DFT results

ordered GeSe0.5Te0.5, isolated sheet, uniaxial strain of +3% parallel to the shortest primitive vector; HSE12s; theoretical band gap: 0.80 eV
orthorhombic rubidium molybdenum hydride (Rb3MoH7) (space group Fmm2, No. 42); HSE06 hybrid DFT; theoretical band gap: 3.24 eV
rhombohedral mercury aluminum selenide (Hg3Al2Se6) (space group R3, No. 146); GW (G₀W₀@r2SCAN); theoretical band gap: 1.56 eV
tetragonal KAlPo2 (space group I4/mcm, No. 140); HSE06 hybrid DFT; theoretical band gap: 1.89 eV